RuBr2 [P-3m1], carriers: holes by PBEsol, with HSE06's band energies → acoustic phonons' share of the holes' resistance, to the nearest 5% 40 %, holes' density-of-states mass on HSE06's bands 6.39 mₑ